| formula | space group | case | method | result | experimental value |
|---|---|---|---|---|---|
| CuPN2 | #122 | point defect Pt_P, site fraction 1/8 | DFT (r2SCAN) | lattice constant a 4.475 Å; lattice constant c 7.938 Å; mean distance from the doped site to its 4 nearest neighbours 2.020 Å; change in volume per atom 3.881 % | - |
| Fr2NaAsBr6 | #225 | point defect Ti_As, site fraction 1/4 | DFT (r2SCAN) | lattice constant a 11.15 Å; mean distance from the doped site to its 6 nearest neighbours 2.604 Å; change in volume per atom -0.595 % | - |
| δ-Er2S3 | #11 | - | OFR2 | lattice constant a 10.006 Å; lattice constant b 3.937 Å; lattice constant c 17.330 Å; cell angle β 98.65 degrees | - |
| SrNb2O6 | C2/m | - | DFT (r2SCAN) | lattice constant a 9.989 Å; lattice constant b 3.869 Å; lattice constant c 7.540 Å; density 4.630 g/cm³; mean distance to the nearest neighbour 1.937 Å; β of the conventional cell 114.6 ° | SrNb2O6 (monoclinic, P21/c): density 5.11 g/cm³ (298 K) |
| Zr4Ir4FeCoNi2Al4 | I-42m | +1.5% biaxial strain in the (001) plane | DFT-PBEsol | lattice constant a 6.257 Å; lattice constant c 12.18 Å; density 10.26 g/cm³; mean distance to the nearest neighbour 2.681 Å; shortest distance from Ir to its first shell of neighbours 2.682 Å; longest distance from Ir to its first shell of neighbours 2.692 Å | - |
| defect chalcopyrite ZnIn2Te4 | - | - | r2SCAN+D3 | lattice constant a 6.161 Å; lattice constant c 12.348 Å | a = 6.122, c = 12.24 Å (defect chalcopyrite, 298 K) |
| K2AlH5 | #123 | - | DFT (r2SCAN) | lattice constant a 5.838 Å; lattice constant c 3.616 Å; density 1.485 g/cm³; mean distance to the nearest neighbour 1.999 Å | - |
| rock salt ZnO | - | point defect Rh_Zn, site fraction 1/16 | DFT (r2SCAN) | lattice constant a 4.284 Å; mean distance from the doped site to its 6 nearest neighbours 2.161 Å; change in volume per atom 1.158 % | - |